DFT results

Task: estimate the DFT (r2SCAN) result for the S 2p core level of Mg2CdS3 [Fdd2] (reference: 2H-TaS2, in space group 194).
Answer: BE relative to the VBM 160.11 eV, BE shift -0.70 eV, initial-state contribution to the core-level shift -1.74 eV and final-state part of the XPS binding energy shift 1.05 eV

Q: What does DFT (r2SCAN) give for the O 1s core level of rhombohedral LaGaO3 (reference: IrO2, in space group 136)?
A: The BE relative to the VBM is 527.82 eV, the BE shift is -2.18 eV, the initial-state contribution to the core-level shift is -3.65 eV and the final-state part of the XPS binding energy shift is 1.47 eV.

Task: estimate the DFT (r2SCAN) result for the Ca 2p core level of CaAl4O7 [C2/c] (reference: calcium, in space group 225).
Answer: BE relative to the VBM 344.68 eV, BE shift -1.52 eV, initial-state contribution to the core-level shift -4.71 eV and final-state part of the XPS binding energy shift 3.19 eV

Task: estimate the hybrid DFT (HSE06) result for the Be 1s core level of ZnBe2Se3 [Cc].
Answer: BE relative to the VBM 111.91 eV

Q: What does DFT (r2SCAN) give for the Hf 4f core level of HfSe3 [P21/m] (reference: hafnium, in space group 194)?
A: The BE relative to the VBM is 15.29 eV, the BE shift is 1.09 eV, the initial-state contribution to the core-level shift is 0.46 eV and the final-state part of the XPS binding energy shift is 0.63 eV.

Task: estimate the DFT (r2SCAN) result for the Al 2p core level of YAl7N8 [Cm] (reference: aluminium, in space group 225).
Answer: BE relative to the VBM 71.81 eV, BE shift -0.89 eV, initial-state contribution to the core-level shift -2.64 eV and final-state part of the XPS binding energy shift 1.74 eV